Simulation summary

Calculations on SrPd2GeSi [I4mm, tetragonal] with r2SCAN meta-GGA yield an electric field gradient (EFG) V_zz at silicon nuclei of 2.50 ×10²¹ V/m² and an asymmetry parameter η of the Si EFG tensor of 0.00. Experiment gives Sc2S3 (Fddd) a cohesive energy of 5.71 eV per atom (heats of formation) and a density of 2.91 g/cm³. With r²SCAN+rVV10, we obtain for scandium(III) sulfide [P-3m1, trigonal] an E_hull of 80 meV atom⁻¹, a cohesive energy E_c of 5.67 eV/atom and a mass per unit volume of 2.87 g cm⁻³. With HSE06+SOC, we obtain for the In0.6875Ga0.3125As0.0625P0.75Sb0.1875/CdS interface on InP(110) a band offset VBM(In0.6875Ga0.3125As0.0625P0.75Sb0.1875) − VBM(CdS) of 1.329 eV, a calculated band gap E_g of In0.6875Ga0.3125As0.0625P0.75Sb0.1875 of 0.983 eV and a calculated band gap E_g of CdS of 2.087 eV. With r2SCAN meta-GGA, we obtain for CsCl-type FeCo a heat of formation of -0.22 eV/atom. Calculations on MgCuAs [P4/nmm, tetragonal] with r2SCAN meta-GGA yield a mass per unit volume of 5.50 g cm⁻³, a decomposition energy (negative if stable) of 22 meV atom⁻¹ and a cohesive energy E_c of 3.25 eV/atom. Calculations on TaNi2Pt [I-4m2, tetragonal] with r2SCAN meta-GGA yield a C11 of 332 GPa, a C12 of 225 GPa, a C13 of 208 GPa, a C33 of 393 GPa, a C44 of 127 GPa and a C66 of 158 GPa. With r2SCAN meta-GGA, we obtain for LaSc5Al4 [P4/mmm, tetragonal] an incompressibility of 63 GPa. With r2SCAN meta-GGA, we obtain for Ni9In2Sb [P4/mmm, tetragonal] a Ni 3d projected DOS at the Fermi level (states/eV per Ni atom) of 0.67, an In 5s projected DOS at the Fermi level (states/eV per In atom) of 0.069, an In 5p projected DOS at the Fermi level (states/eV per In atom) of 0.099, a Sb 5s projected DOS at the Fermi level (states/eV per Sb atom) of 0.010 and a Sb 5p projected DOS at the Fermi level (states/eV per Sb atom) of 0.12. With r²SCAN+rVV10, we obtain for the NbIr(110)/tetragonal HfO2(001) interface (remark: this method failed a lab check: work of separation) a work of separation of 2.21 J m⁻². With DFT (PBEsol), we obtain for Cs3Cl2Br [P-6m2, hexagonal] a cell volume per atom of 42.5 Å³/atom. With r2SCAN meta-GGA, we obtain for a (10-10)-oriented surface of RbBaBi [P-62m, hexagonal] a γ_surf of 0.38 J m⁻². With r²SCAN+rVV10, we obtain for the Ti3C2Cl2/ML PtSe2 contact a rigid work of separation of 0.244 J m⁻², an interlayer distance of 3.417 Å, a work function Φ of the contact of 4.523 eV and a ΔE_vac on adding the sheet of 0.153 eV. With r²SCAN+rVV10 shifted to the HSE06 gap, we obtain for C7H7BBr2O4 [P-1, triclinic] a photon energy hν at the 1 per micron onset of direct absorption of 3.63 eV, a calculated onset energy in excess of the band gap E_g of 0.18 eV, a photon energy hν at the 10 per micron onset of direct absorption of 3.82 eV, an α at 589 nm (direct transitions only) of 0.00 per μm and a theoretical maximum power conversion efficiency of a 0.5 μm thick solar cell from direct absorption of 0.9 %. Calculations on Rb2SrCdCl6 [Fm-3m] with optB88-vdW yield a lowest zone-center optical phonon frequency (negative if imaginary) of -61.67 cm⁻¹. With r²SCAN+rVV10 with HSE06 band edges, we obtain for the MgCN2(01-12)/CuBSe2(103) heterojunction a band offset VBM(MgCN2) − VBM(CuBSe2) of -1.56 eV and a band offset CBM(MgCN2) − CBM(CuBSe2) of 1.12 eV. With r²SCAN with HSE06 band edges, we obtain for lithium at an interstitial site (Li_i) in Gd2S3-type yttrium oxide (growth conditions most conducive to defect formation) an E_form (E_F at midgap) of -1.27 eV. With r²SCAN+SOC, we obtain for p-type carriers in In2Te2S [C2/m, monoclinic] a S at carrier concentration 1e+18 cm⁻³ and T = 900 K of 647 uV/K, a S at carrier concentration 1e+19 cm⁻³ and T = 900 K of 450 uV/K, a S at carrier concentration 1e+20 cm⁻³ and T = 900 K of 258 uV/K and a S at carrier concentration 1e+21 cm⁻³ and T = 900 K of 101 uV/K. Calculations on C18H32O22Y2 [P-1, triclinic] with r²SCAN+rVV10 yield a C11 of 38.5 GPa, a C12 of 23.1 GPa, a C13 of 17.5 GPa, a C22 of 46.3 GPa, a C23 of 24.1 GPa and a C33 of 49.6 GPa. With HSE06 hybrid DFT, we obtain for a neutral nitrogen antisite on the silicon site (N_Si) in Ti2SiN [P6_3/mmc, hexagonal] (pure-element reservoirs, 32-atom supercell) (remark: doubtful: it includes the strain energy of another functional's geometry) an E_form of 1.23 eV. With r²SCAN+rVV10, we obtain for Cs4PbSn3Cl12 [Im-3m, cubic] an asymmetry parameter η of the Sn EFG tensor of 0.00. With rev-vdW-DF2, we obtain for TiRuIrAl [F-43m, cubic] a cell volume per atom of 14.0 Å³/atom. With DFT-LDA, we obtain for a (010)-oriented surface of BaCu2Te2 [Pnma, orthorhombic] (8.8 Å thick layer) (remark: doubtful: it includes the strain energy of another functional's geometry) a γ_surf of 0.65 J m⁻². Calculations on Ce6Mg23Si [Fm-3m] with r2SCAN meta-GGA yield a modulus of rigidity (G) of 23.6 GPa, an elastic modulus of 58.9 GPa, a Poisson coefficient of 0.25, a mass per unit volume of 3.06 g cm⁻³, a bulk modulus of 38.9 GPa and an A^U of 0.51. Calculations on ScTi [Pbcm] with r2SCAN meta-GGA yield a largest magnetic moment from the spin density integrated over an atomic sphere of 0.63 μB and an energy of the most stable non-altermagnetic spin configuration with respect to the most stable altermagnetic one of -12 meV per magnetic atom. Calculations on the ZnSe(110)/AgAlS2(101) interface with r²SCAN+rVV10 yield a work of separation of 0.409 J m⁻², a shortest nearest-neighbor distance across the interface of 2.27 Å and an interfacial dipole energy of -0.416 eV. Calculations on InGa4Al2P7 [R3m, rhombohedral] with PET-OMat-S (machine-learned potential) yield a G_Hill of 44.98 GPa, a VRH Young's modulus of 112.3 GPa, a C11 of 140.9 GPa, a C12 of 43.96 GPa, a C13 of 35.93 GPa and a C33 of 155.8 GPa. With r2SCAN meta-GGA, we obtain for BaHf(PO4)2 [P-3, trigonal] a minimum P–O interatomic distance of 1.51 Å, a minimum Hf–O interatomic distance of 2.06 Å and a minimum Ba–O interatomic distance of 3.00 Å. Calculations on a neutral Ir vacancy in K2IrO4 [C2/m] (28-atom cell) with r²SCAN+D3(BJ)-ATM (remark: doubtful: differences from other cells or methods may come from unequal k-meshes, smearings or other settings) yield a largest local spin magnetic moment μ_spin of 0.980 μB. Calculations on the V2C(010)/AlN(10-10) interface with r²SCAN+rVV10 with HSE06 band edges (remark: this method failed a lab check: a barrier's change between two metals on one substrate) yield an n-type Schottky barrier height of 2.06 eV and a p-type Schottky barrier height of 3.58 eV. With r2SCAN meta-GGA, we obtain for CaAg2 [Imma, orthorhombic] a compressive thermal stress along a per unit temperature rise in a fixed cell at 300 K of 3.0 MPa/K, a thermal pressure coefficient along the b axis at 300 K of 2.8 MPa/K and a temperature derivative of thermal pressure in the c direction at 300 K of 3.0 MPa/K. With r2SCAN meta-GGA, we obtain for SrIrPd2Al4 [R-3m, rhombohedral] an optical absorption per unit volume of a small spherical particle in water between 400 and 700 nm of 26 μm²/μm³ and an optical absorption per unit volume of a small spherical particle in water between 700 and 1350 nm of 5.7 μm²/μm³. Calculations on PuBr2Cl2 [Cmmm] with r²SCAN+rVV10 yield an electric field gradient (EFG) V_zz at bromine nuclei of -16.9 ×10²¹ V/m², an asymmetry parameter η of the Br EFG tensor of 0.17, a Br NQCC (absolute value) of 126 MHz, a highest nuclear quadrupole resonance frequency of bromine of 63.3 MHz, an electric field gradient (EFG) V_zz at chlorine nuclei of 4.16 ×10²¹ V/m² and an asymmetry parameter η of the Cl EFG tensor of 0.85.